{"compound": "Ba4BiAsO", "space_group": "I4mm", "method": "r2SCAN+rVV10", "ΔHf [eV/atom]": -1.77}
{"compound": "GaZr₆N", "space_group": "R3̄, No. 148", "method": "DFT-LDA", "remark": "doubtful: it includes the strain energy of another functional's geometry", "ΔHf [eV/atom]": -0.69}
{"compound": "In₂AgF₇", "space_group": "R3̄m, No. 166", "method": "r²SCAN", "ΔHf [eV/atom]": -2.43}
{"compound": "Hg₃CdSn₄Se₈", "space_group": "R3m, No. 160", "method": "rev-vdW-DF2", "ΔHf [eV/atom]": -0.20}
{"compound": "Ge₂BiSbSe₅", "space_group": "R3m, No. 160", "method": "rVV10", "ΔHf [eV/atom]": -0.27}
{"compound": "Zr₂HfSi₂", "space_group": "P3m1, No. 156", "method": "GGA-PBEsol", "ΔHf [eV/atom]": -0.27}
{"compound": "Ni₈Mg₅O₁₃", "space_group": "P3, No. 143", "method": "r2SCAN+U", "ΔHf [eV/atom]": -1.94}
{"compound": "ZrNb2P", "space_group": "Cmcm", "method": "r²SCAN", "ΔHf [eV/atom]": -0.87}
{"compound": "RhSbO₄", "space_group": "Imma, No. 74", "method": "r²SCAN", "ΔHf [eV/atom]": -1.16}
{"compound": "AgZnSe₂O₈", "space_group": "C2/m, No. 12", "method": "r²SCAN", "ΔHf [eV/atom]": -0.75}
{"compound": "KNaCo2Cl6", "space_group": "C2/c", "method": "r2SCAN+U+rVV10", "ΔHf [eV/atom]": -1.43}
{"compound": "K3Tl(IO3)6", "space_group": "P-1", "method": "r²SCAN", "ΔHf [eV/atom]": -0.74}
{"compound": "Ti₄C₂SSe", "space_group": "P6̄m2, No. 187", "method": "r²SCAN", "ΔHf [eV/atom]": -1.36}
{"compound": "Ga₃InRh", "space_group": "P1, No. 1", "method": "r²SCAN", "ΔHf [eV/atom]": -0.30}
{"compound": "GaLiGe₂Si₅As₂", "space_group": "P1, No. 1", "method": "r2SCAN+rVV10", "ΔHf [eV/atom]": -0.17}
{"compound": "GaBaN", "space_group": "C2/m, No. 12", "method": "r2SCANh", "ΔHf [eV/atom]": -0.61}
{"compound": "Ir₂Mn₂Ca₃O₁₂", "space_group": "P1, No. 1", "method": "r²SCAN", "ΔHf [eV/atom]": -1.96}
{"compound": "GaMo₆Ge", "space_group": "Pm3̄, No. 200", "method": "SCAN", "ΔHf [eV/atom]": -0.20}
{"compound": "ULiI₄Br₂", "space_group": "C2/m, No. 12", "method": "r2SCAN+rVV10", "ΔHf [eV/atom]": -1.18}
{"compound": "NiBaTe₂O₈", "space_group": "R3̄, No. 148", "method": "LAK", "ΔHf [eV/atom]": -1.53}
{"compound": "GaInYN₃", "space_group": "Imm2, No. 44", "method": "PET-OMat-S (machine-learned potential)", "ΔHf [eV/atom]": -0.46}
{"compound": "Cd4SSeTe2", "space_group": "P-42m", "method": "TPSS", "remark": "doubtful: it includes the strain energy of another functional's geometry", "ΔHf [eV/atom]": -0.48}
{"compound": "In₂Ru₂LaB", "space_group": "P4/mmm, No. 123", "method": "BEEF-vdW", "ΔHf [eV/atom]": -0.33}
{"compound": "Ta2Ni2RuSi", "space_group": "Cmcm", "method": "r²SCAN", "ΔHf [eV/atom]": -0.51}